Simulation summary

According to PBEsol+DMFT, monoclinic Cu$_{3}$Ni$_{6}$Ru$_{4}$Co$_{2}$ in C2/m has a Sommerfeld parameter γ of 79.66 mJ/(mol K²). According to PBEsol+DMFT, cubic CuRhYLa in F-43m has a Sommerfeld parameter γ of 6.524 mJ/(mol K²). At the PBEsol+DMFT level, orthorhombic Al$_{2}$Ru$_{3}$Si in Cmmm ((100) plane strained biaxially by +3%) shows a Sommerfeld parameter γ of 9.972 mJ/(mol K²). According to PBEsol+DMFT, hexagonal AlTiSi in P-62m has a Sommerfeld parameter γ of 8.223 mJ/(mol K²).